Calculated properties

## T′-phase La₂CuO₄, (101) face
DFT (r2SCAN) results
remark: may be polar
surface energy: 1.00 J/m²

## Li3Sc3Ag3Al2Ga (Imm2), +1% biaxial strain in the (001) plane
PET-MAD-S 1.6 (machine-learned potential) results
lowest optical phonon at the zone centre (negative if imaginary): 50.44 cm⁻¹

## Sc₄Ti₂C₅ (C2/m, #12)
DFT (r2SCAN) results
bulk modulus: 146 GPa

## CsGeTeS₂ (P1, #1), on the lattice of CsSnTeS2
DFT (PBEsol) results
lowest optical phonon at the zone centre (negative if imaginary): 24.13 cm⁻¹